Ag3Ga8Al2 (C2/m); r2SCAN; field gradient Vzz (Al): -1.81 ×10²¹ V/m²; field gradient's asymmetry (Al): 0.01; quadrupole coupling size (Al): 6.42 MHz; highest NQR line (Al): 1.93 MHz
ZrTiPd2Cu2In2 (P-4m2); r2SCAN; field gradient Vzz (Cu): 0.63 ×10²¹ V/m²; field gradient's asymmetry (Cu): 0.80; quadrupole coupling size (Cu): 3.35 MHz; highest NQR line (Cu): 1.84 MHz
Li2Ag4P6O18·2H2O (P-1); r2SCAN; field gradient Vzz (Li): 0.038 ×10²¹ V/m²; field gradient's asymmetry (Li): 0.84; quadrupole coupling size (Li): 0.037 MHz; highest NQR line (Li): 0.020 MHz
Li2GaH5 (I4_1/amd); r2SCAN; field gradient Vzz (Li): -0.25 ×10²¹ V/m²; field gradient's asymmetry (Li): 0.29; quadrupole coupling size (Li): 0.239 MHz; highest NQR line (Li): 0.121 MHz; field gradient Vzz (Ga): 0.60 ×10²¹ V/m²; field gradient's asymmetry (Ga): 0.00